At the r2SCAN level, orthorhombic Mg6IrIn2 in Immm shows a Bader volume averaged over Mg sites of 8.2 Å³, a Bader volume averaged over Ir sites of 51.2 Å³ and a Bader volume averaged over In sites of 46.0 Å³. At the r2SCAN level, KF in Fm-3m (at 300 K) shows a phonon thermal conductivity of 6.3 W m⁻¹ K⁻¹, a lattice thermal conductivity κ_pure of isotopically pure material of 6.3 W m⁻¹ K⁻¹, a lattice thermal conductivity of a polycrystal with 100 nm grains of 5.0 W m⁻¹ K⁻¹, a lattice thermal diffusivity of 3.0 mm²/s, a CV/V of 2.08 MJ/(m³ K) and a heat-capacity-weighted anharmonic phonon linewidth as a percentage of frequency of 4.5. In the lab, it shows a thermal conductivity of 7.1 W/(m K) (273 K, sample pressed at 8000 atm). At the GLLB-SC level, tetragonal BeGa2Te4 in I-4 (+1% biaxial strain in the (001) plane) shows a hole eff. mass (directional harmonic avg.) of 0.270 m_e. According to r2SCAN, monoclinic Sr4PSbI2 in P2/m has a lattice parameter a of 8.149 Å, a unit cell dimension b of 4.687 Å and a cell parameter along the c axis of 8.327 Å.